Co8MnS8 (space group Fm-3m, no. 225) by DFT (r2SCAN) → cell volume 1004 Å³, number of formula units Z 4
PbO (space group Pm-3m) by SCAN → cell volume 31.91 Å³, number of formula units Z 1
HfNi4Au (space group F-43m, no. 216) by DFT (r2SCAN) → cell volume 307.4 Å³, number of formula units Z 4
Sr2B2O5 (space group Immm, no. 71) by mBEEF → cell volume (18 atoms) 286.9 Å³, volume per atom 15.94 Å³
Pb2Sn2SeTe3 (space group R3m) by DFT (r2SCAN) → cell volume (hexagonal axes) 777.0 Å³, number of atoms in the cell 24
L12 Ni3Co by PET-OMat-S (machine-learned potential) → cell volume (4 atoms) 43.15 Å³, volume per atom 10.79 Å³
Pr2NCl3 (space group Ibam, no. 72) by r2SCAN+rVV10 → cell volume 569.5 Å³, number of formula units Z 4, volume per atom 23.73 Å³
TiOBr (space group Pmmn, no. 59) by r2SCAN+D3 → cell volume 111.5 Å³, number of atoms in the cell 6
Be2Ge2P3Bi (space group C2) by mBEEF → cell volume (16 atoms) 311.0 Å³
HgZnIn2Ga2Sn2As2P6 (space group P1) by r2SCAN+rVV10 → cell volume 381.3 Å³, number of formula units Z 1
rock-salt YSe (space group Fm-3m, no. 225) by DFT (PBEsol) → cell volume (Z = 4) 184.4 Å³, volume per atom 23.05 Å³
Sb2SSe2 (space group C2/m, no. 12) by r2SCAN+D3(BJ) → cell volume (Z = 2) 260.9 Å³, volume per atom 26.09 Å³